DFT results

| formula | symmetry | method | result |
|---|---|---|---|
| Sc2CuGe2 | No. 12 | r2SCAN meta-GGA | unit cell volume 347.6 Å³; number of formula units Z 4 |
| V2C | No. 164 | DFT (PBE) | unit cell volume 32.67 Å³; number of formula units Z 1 |
| Nb4O5 | No. 137 | r2SCAN meta-GGA | unit cell volume 213.5 Å³; number of atoms in the cell 18 |
| FeCoAl4 | No. 123 | r2SCAN meta-GGA | unit cell volume (6 atoms) 76.02 Å³ |
| Pd3Au2Sn | No. 65 | r2SCAN meta-GGA | unit cell volume (Z = 4) 400.3 Å³ |
| Ge3Pb6C | No. 160 | r²SCAN+SOC | unit cell volume (hexagonal axes, Z = 3) 932.4 Å³; volume per atom 31.08 Å³ |
| Ag5AuInSn | No. 24 | PET-MAD-S 1.6 (machine-learned potential) | unit cell volume (32 atoms) 599.2 Å³ |
| La4Si2O7Se3 | I41/amd | HSE06 hybrid DFT | unit cell volume (128 atoms) 2221 Å³ |
| K5AuO2Se | P4/mmm | MACE-MPA-0+D3(BJ) (machine-learned potential) | unit cell volume (9 atoms) 248.1 Å³; volume per atom 27.56 Å³ |
| Rb2Li2MgZnSe4 | No. 21 | SCAN+rVV10 | unit cell volume 494.2 Å³; number of formula units Z 2 |
| Ni2Sn3As3 | No. 148 | r2SCAN meta-GGA | unit cell volume (hexagonal axes, 48 atoms) 994.6 Å³; volume per atom 20.72 Å³ |
| MnCoNi2B4 | No. 6 | DFT (PBEsol) | unit cell volume 62.02 Å³; number of atoms in the cell 8 |
| Ru2Rh | No. 71 | DFT (PBE) | unit cell volume (6 atoms) 83.24 Å³ |
| ZrAs2 | No. 62 | PET-MAD-S 1.6 (machine-learned potential) | unit cell volume 231.5 Å³; number of formula units Z 4; volume per atom 19.30 Å³ |
| BaSrCaFeO6 | No. 119 | r2SCAN meta-GGA | unit cell volume 269.7 Å³; number of atoms in the cell 20 |
| IrCd2 | Cmcm | r2SCAN meta-GGA | unit cell volume (12 atoms) 251.4 Å³ |
| Ti6Co4CuAg | No. 139 | optPBE-vdW | unit cell volume 341.4 Å³; number of atoms in the cell 24 |
| Ca2AlTaO6 | No. 225 | SevenNet-0+D3(BJ) (machine-learned potential) | unit cell volume 454.9 Å³; number of formula units Z 4; volume per atom 11.37 Å³ |
| BaLi2GeS4 | I-42m | HSE06 hybrid DFT | unit cell volume (16 atoms) 359.5 Å³; volume per atom 22.47 Å³ |
| SrCa3Sc2Ag8Ge6 | Fmm2 | DFT (PBEsol) | unit cell volume (80 atoms) 1665 Å³; volume per atom 20.82 Å³ |
| K3CdCr2Cl9 | P-3m1 | r²SCAN+U+rVV10 | unit cell volume 374.5 Å³; number of atoms in the cell 15 |
| MnFe3Te4 | P-42m | DFT (PBEsol) | unit cell volume 181.5 Å³; number of atoms in the cell 8 |
| Er2Si2O7 | C2/m | r2SCAN meta-GGA | unit cell volume (22 atoms) 279.8 Å³ |
| NbTi5C2N2 | C2 | GFN1-xTB (tight binding) | unit cell volume (20 atoms) 212.4 Å³; volume per atom 10.62 Å³ |